Simulation summary

DFT (r2SCAN) predicts that layered perovskite La2Ag2Ti3O10 has a volume of the conventional unit cell of 424.3 Å³ and a number of atoms in the cell of 34.

DFT-PBEsol gives Cs2PbCl2At2 [I4/mmm] a conventional cell volume of 611.8 Å³, a number of formula units Z of 2 and a volume per atom of 43.70 Å³.

DFT-PBEsol predicts that Ga3Al2Sb5 [C2] has a volume of the unit cell of 575.9 Å³ and a number of formula units Z of 2.

optPBE-vdW predicts that HfAu4Zn [P-1] has a unit cell volume (6 atoms) of 109.0 Å³.

DFT (r2SCAN) gives Zr2Co2Ni [Immm] a cell volume V of 149.0 Å³ and a number of formula units Z of 2.

DFT (r2SCAN) gives BiAuOSe [P2_1] a volume of the conventional unit cell (16 atoms) of 361.4 Å³.

PET-OMAD-S+D3(BJ) (machine-learned potential) gives W2S3Se [P2_1/m] a unit cell volume (12 atoms) of 206.2 Å³ and a volume per atom of 17.18 Å³.

r²SCAN+rVV10 gives AlGe8Sb [R3m] a unit-cell volume (hexagonal axes) of 718.5 Å³ and a number of atoms in the cell of 30.

DFT (r2SCAN) predicts that Ti2Cd [I4/mmm] has a volume of the unit cell (6 atoms) of 109.0 Å³ and a volume per atom of 18.17 Å³.

DFT-PBEsol predicts that LuZr4In [Cmmm] has a unit cell volume of 272.2 Å³ and a number of atoms in the cell of 12.

DFT (r2SCAN) predicts that Sr2FeCuSn4 [Amm2] has a unit cell volume (16 atoms) of 413.4 Å³.

DFT (r2SCAN) gives Ba2O(O2) [P6_3/mmc] a volume of the unit cell of 199.7 Å³, a number of atoms in the cell of 10 and a volume per atom of 19.97 Å³.

DFT (r2SCAN) predicts that LiSn4Se5 [I4/m] has a volume of the unit cell of 509.2 Å³ and a number of atoms in the cell of 20.

DFT (r2SCAN) gives YSc2N3 [P4/nmm] a conventional cell volume (Z = 2) of 151.5 Å³.

hybrid DFT (HSE06) gives KNa8V3O3S9 [P2_1] a unit cell volume of 1062 Å³ and a number of atoms in the cell of 48.

DFT-PBEsol predicts that NaGaO2 [R-3m] has a cell volume V (hexagonal axes, 12 atoms) of 124.0 Å³ and a volume per atom of 10.33 Å³.

r²SCAN+rVV10 gives YBi2O3 [P-3m1] a unit cell volume (12 atoms) of 231.7 Å³.

r²SCAN+SOC gives NbWSiC3 [P3m1] a volume of the unit cell (6 atoms) of 74.43 Å³.

SevenNet-l3i5 (machine-learned potential) predicts that CuAuNiGa [F-43m] has a cell volume V (Z = 4) of 222.5 Å³.

DFT (r2SCAN) predicts that trilithium bismuthide [Pm-3n] has a unit cell volume (8 atoms) of 153.8 Å³.

r²SCAN+rVV10 gives K2CuGaAs2 [Ibam] a cell volume V (Z = 4) of 617.0 Å³.

PET-OMAD-S (machine-learned potential) gives palladium ditelluride [Pa-3] a unit-cell volume of 285.8 Å³ and a number of atoms in the cell of 12.

DFT (r2SCAN) gives WRhPt6 [I4/mmm] a cell volume V of 241.8 Å³ and a number of formula units Z of 2.

r²SCAN+rVV10 predicts that La4Ac2TlIn [I4/mmm] has a volume of the conventional unit cell of 539.0 Å³ and a number of formula units Z of 2.